Computed values

Calculations on Au6 Cr1 Pd1 (P4/mmm) with r2SCAN yield an elastic constant C11 of 168 GPa, an elastic constant C12 of 139 GPa, an elastic constant C13 of 137 GPa, an elastic constant C33 of 173 GPa, an elastic constant C44 of 35.7 GPa and an elastic constant C66 of 36.3 GPa. With rev-vdW-DF2, we obtain for Hf1 S1 Te1 (R-3m) (at 4 GPa) a calculated energy gap of 0.0 eV. Calculations on SrPtAuBi2 (P21/m) with r2SCAN+rVV10 yield a DOS at EF of 0.32 per eV per atom. With r2SCAN+rVV10, we obtain for K1 Pr1 Te4 (P4/nbm) a mn* parallel to the (001) plane of 0.36 m_e and an electron mass parallel to the c-axis of 6.4 m_e. With r2SCAN, we obtain for Au1 K3 S1 Se1 (R3c) a one-third of the trace of the high-frequency dielectric tensor of 3.432, a directionally averaged long-wavelength refractive index of 1.853 and a birefringence (ne − no) of 0.342. With r2SCAN+rVV10, we obtain for amorphous Te₀.₄Ge₀.₃₈Sb₀.₂₂ (remark: a learned potential made the glass) a mass per unit volume of 5.632 g/cm³, an E-modulus of 31.193 GPa, a mean coordination number of 3.053, a mean bond length ⟨d⟩ of 2.711 Å and a formation energy relative to the pure elements of 0.073 eV/atom. Calculations on Ag2 Cd1 S3 Se1 Sn1 (Cm) with r2SCAN yield an optical dielectric constant calculated with r2SCAN of 7.41. With r2SCAN, we obtain for Zr3Pd4P4 (Immm) a DOS at EF of 0.28 per eV per atom.